Simulation summary

In3Al3As4P2 [Cm], external pressure of 1 GPa | DFT-PBEsol | volume 24.1 Å³/atom